Computed values

Crystal & Space group & Method & Small-sphere absorption in water over the 400–700 nm range [μm²/μm³] & Small-sphere absorption in water over the 700–1350 nm range [μm²/μm³] \\
\hline
Y$_{3}$Al$_{4}$Ge$_{2}$ & C2/m & r2SCAN & 14 & 4.0 \\